Simulation summary

At the r2SCAN+D4 level, AgAlAsCl7 [P6_3mc] shows a net moment per formula unit of 0.00 μB.
At the r2SCAN level, CaEu2La3Zn3In3 [Imm2] (remark: another spin order may be lower) shows a net moment per formula unit of 14.60 μB.
At the r2SCAN level, MnAgIn2SeS3 [Cm] (remark: another spin order may be lower) shows a net moment per formula unit of 4.35 μB.
According to r2SCAN+U, LiCu2UCl8 [P-1] has a net moment per formula unit of 1.00 μB.
According to r2SCAN+U, BaAgCu2F8 [I-4] has a net moment per formula unit of 1.00 μB.
According to r2SCAN, Hf2PtAl3 [P6_3/mmc] (remark: the magnetic order is undecided) has a net moment per formula unit of 0.60 μB.
According to r2SCAN+rVV10, ThOCl [R-3m] has a net moment per formula unit of 0.00 μB.
At the r2SCAN level, Co3RhPt4 [Pmma] shows a net moment per formula unit of 8.61 μB.
At the r2SCAN level, Al3SnO6 [R-3] shows a net moment per formula unit of 0.00 μB.
At the r2SCAN+rVV10 level, Cs2SrTa2O7 [I4/mmm] shows a net moment per formula unit of 0.00 μB.
At the revTPSS level, orthorhombic YFeO3 (remark: in its own antiferromagnetic order) shows a net moment per formula unit of 0.00 μB.
At the r2SCAN level, NaLi2AsS4 [I-42m] shows a net moment per formula unit of 0.00 μB.
According to r2SCAN, EuRhSi [P4/nmm] (remark: other calculations of this phase find no net moment) has a net moment per formula unit of 7.37 μB.
At the r2SCAN+U level, Cs2AgFeCl6 double perovskite shows a net moment per formula unit of 0.00 μB.
According to LDA, Cr4Zn2CAs [P-3m1] has a net moment per formula unit of 0.00 μB.
According to optB86b-vdW, Co2CuAg [Pmm2] (remark: another spin order may be lower) has a net moment per formula unit of 3.19 μB.